[r2SCAN] platinum diselenide (space group Pnma): convex hull distance ΔE_hull = 88 meV per atom, cohesive energy = 3.95 eV atom⁻¹, mass per unit volume = 9.04 g/cm³, ΔHf (incl. SOC) = -0.362 eV atom⁻¹ [observed: PtSe2 (P-3m1): density = 9.53 g/cm³]
[r2SCAN] AgBa3Mg (space group Cmcm): convex hull distance ΔE_hull = 62 meV per atom, cohesive energy = 2.21 eV atom⁻¹, mass per unit volume = 4.15 g/cm³
[r2SCAN+U] cesium hexachlorouranate(IV) (space group P-3m1): convex hull distance ΔE_hull = 0.0 meV per atom, mass per unit volume = 3.95 g/cm³ [observed: density = 4.04 g/cm³ (x-rays)]
[r2SCAN] Y(SeO3)F (space group P21/c): convex hull distance ΔE_hull = 3 meV per atom, cohesive energy = 5.26 eV atom⁻¹, mass per unit volume = 4.82 g/cm³